Simulation summary

CuAl2-type FeSn2
functional: r2SCAN meta-GGA
unit-cell volume (Z = 4): 230.6 Å³
volume per atom: 19.22 Å³

K2 Pb1 Se1 Te1 (#11)
functional: DFT (PBEsol)
conventional cell volume: 400.3 Å³
number of formula units Z: 2

Ba1 Te2 Th1 (#194)
functional: r2SCAN meta-GGA
unit cell volume (Z = 2): 290.7 Å³

Be1 Ca1 H4 (#141)
functional: r2SCAN meta-GGA
unit cell volume: 258.7 Å³
number of atoms in the cell: 24
volume per atom: 10.78 Å³

delafossite LaCuO2 (#166)
functional: B3LYP
volume of the unit cell (hexagonal axes, 12 atoms): 223.8 Å³

SrCaFe2O4 (I-42m)
functional: r²SCAN+U+rVV10
unit cell volume (16 atoms): 210.6 Å³

P1 Zn2 Zr6 (#189)
functional: HSE06 hybrid DFT
conventional cell volume: 180.2 Å³
number of formula units Z: 1

Cu1 Hf1 Ir1 (#63)
functional: PET-OMAD-S (machine-learned potential)
cell volume V: 189.0 Å³
number of formula units Z: 4

Na4AgBr5 (R-3m)
functional: r²SCAN+rVV10
unit cell volume (hexagonal axes, 30 atoms): 753.0 Å³

Ag1 Hf2 Sc2 (#139)
functional: r2SCAN meta-GGA
conventional cell volume: 218.5 Å³
number of atoms in the cell: 10

S2 Sn1 Zn1 (#164)
functional: r2SCAN meta-GGA
unit cell volume (4 atoms): 81.41 Å³

Ga4AlBN4Bi2 (Cm)
functional: r2SCAN meta-GGA
cell volume V (Z = 2): 398.9 Å³

AlSiO3 (P-31m)
functional: r2SCAN meta-GGA
conventional cell volume: 107.3 Å³
number of atoms in the cell: 10

Ir3 Pd1 Pt2 (#2)
functional: r²SCAN+rVV10
unit cell volume: 86.97 Å³
number of formula units Z: 1
volume per atom: 14.49 Å³

Tl (Im-3m)
functional: CHGNet 0.3.0 (machine-learned potential)
unit cell volume (2 atoms): 62.77 Å³

As2 Ga3 Sb1 (#20)
functional: DFT (PBEsol)
unit cell volume (Z = 4): 588.6 Å³

Pt1 Si1 Zr1 (#129)
functional: SevenNet-0 (machine-learned potential)
volume of the unit cell (6 atoms): 115.8 Å³

Heusler Pd2ZrAl
functional: HSE06 hybrid DFT
conventional cell volume (Z = 4): 264.5 Å³

AlB2N2P (P3m1)
functional: DFT (PBEsol)
unit-cell volume (6 atoms): 56.33 Å³

I1 S1 Sb1 (#62)
functional: r²SCAN+rVV10
unit-cell volume (12 atoms): 392.2 Å³

ordered Bi2Se1.5Te1.5 (#160)
functional: BEEF-vdW
unit cell volume (hexagonal axes): 1031 Å³
number of atoms in the cell: 30

TiRhAl4 (Cmmm)
functional: HISS+SOC
cell volume: 217.6 Å³
number of formula units Z: 2

Na2 Ra1 S4 Si1 (#121)
functional: r2SCAN meta-GGA
cell volume V: 405.5 Å³
number of atoms in the cell: 16

Pd1 Rh1 Y2 (#123)
functional: r2SCAN meta-GGA
conventional cell volume: 82.60 Å³
number of formula units Z: 1
volume per atom: 20.65 Å³